* Tl2SeO3 in P-3: r²SCAN+rVV10 volume of the unit cell 239.5 Å³, number of atoms in the cell 12